Simulation summary

Within MACE-MPA-0 (machine-learned potential), Rb₂TlSbO₄ (#44) is found to have a conventional cell volume of 383.5 Å³ and a number of atoms in the cell of 16.
Within r²SCAN, Y₂Ir₅P₂ (#166) is found to have a conventional cell volume (hexagonal axes) of 895.9 Å³ and a number of atoms in the cell of 54.
WPd₃ (#139) was studied in MACE-MPA-0 (machine-learned potential), where its conventional cell volume (8 atoms) equals 122.0 Å³.
MoNiRu (P-6m2) was studied in HSE06, where its conventional cell volume (Z = 1) equals 39.57 Å³.
HfTaSnSe₆ (#8) was studied in r2SCAN+D3(BJ), where its conventional cell volume equals 446.8 Å³ and its number of atoms in the cell equals 18.
VRuGa (#107) was studied in r2SCAN+rVV10, where its conventional cell volume equals 80.32 Å³ and its number of atoms in the cell equals 6.
InGa₂NAsP (#6) was studied in PBEsol, where its conventional cell volume equals 231.3 Å³, its number of atoms in the cell equals 12 and its volume per atom equals 19.27 Å³.
Within r²SCAN, Ca₂Rh₃ (#64) is found to have a conventional cell volume (20 atoms) of 406.2 Å³ and a volume per atom of 20.31 Å³.
Within PET-MAD-S 1.6+D3(BJ) (machine-learned potential), Li₂Y₂IBr₇ (#8) is found to have a conventional cell volume (24 atoms) of 722.9 Å³.
Within MACE-MPA-0 (machine-learned potential), VNiSi (#216) is found to have a conventional cell volume (12 atoms) of 164.6 Å³ and a volume per atom of 13.72 Å³.
Within PBEsol, BaRhSi₃ (#42) is found to have a conventional cell volume (Z = 4) of 376.1 Å³.
Sr(NO₃)₂ (#205) was studied in HSE06, where its conventional cell volume equals 482.8 Å³, its number of formula units Z equals 4 and its volume per atom equals 13.41 Å³.
Within MACE-MPA-0 (machine-learned potential), PbGeO4 (P21/c) is found to have a conventional cell volume (Z = 2) of 133.0 Å³.
La₂IBr₂ (#12) was studied in r2SCAN+rVV10, where its conventional cell volume (20 atoms) equals 713.8 Å³ and its volume per atom equals 35.69 Å³.
CaZn2(O2)(PO4)2 (C2/c) was studied in r²SCAN, where its conventional cell volume equals 814.2 Å³ and its number of formula units Z equals 4.
Within PBEsol, LuTiH₄ (#123) is found to have a conventional cell volume (Z = 1) of 50.80 Å³.
CsRbLi₂Hg₂S₄ (#35) was studied in AM05, where its conventional cell volume equals 514.3 Å³ and its number of formula units Z equals 2.
hexagonal close-packed Ta was studied in PBEsol, where its conventional cell volume equals 36.23 Å³ and its number of atoms in the cell equals 2.
Na₄K₂I₅Cl (#12) was studied in SevenNet-l3i5 (machine-learned potential), where its conventional cell volume (Z = 2) equals 878.2 Å³ and its volume per atom equals 36.59 Å³.
Ba₂Sn₃ (#71) was studied in MACE-MPA-0 (machine-learned potential), where its conventional cell volume equals 361.2 Å³ and its number of formula units Z equals 2.
Within PET-OMAD-S (machine-learned potential), wurtzite HgSe (P63mc) is found to have a conventional cell volume of 115.3 Å³ and a number of atoms in the cell of 4.
Within optPBE-vdW, PrAuPb (#186) is found to have a conventional cell volume of 163.7 Å³ and a number of formula units Z of 2.
Within PBE, AcIr2 (Fd-3m) is found to have a conventional cell volume (Z = 8) of 487.9 Å³.
Au (#139) was studied in PET-OMat-S (machine-learned potential), where its conventional cell volume equals 36.03 Å³ and its number of atoms in the cell equals 2.